Mn6ZnSnC2 in P4/mmm / PW91 (remark: another spin order may be lower) / M_tot: 8.04 μB per formula unit
Fe2Rh4InGa in P4/mmm / MGGAC / total magnetic moment: 8.94 μB/formula unit
Ni2GeTe5 in P3m1 / r²SCAN+rVV10 / magnetic moment: 0.00 μB per formula unit
Cu3FeTa3O12 in R-3 / r²SCAN+U (remark: the magnetic order is undecided) / total magnetic moment: 2.00 μB per formula unit
Os2Be in I4/mmm / DFT (PBEsol) / magnetic moment: 0.00 μB/formula unit
TiFeAs in Pnma / DFT (r2SCAN) / net magnetic moment: 0.00 μB per formula unit
Co4Pd3 in I4/mmm / DFT (r2SCAN) / magnetic moment: 8.67 μB/formula unit
NiIrGe2 in P21/m / DFT (r2SCAN) / total magnetic moment per formula unit: 0.00 μB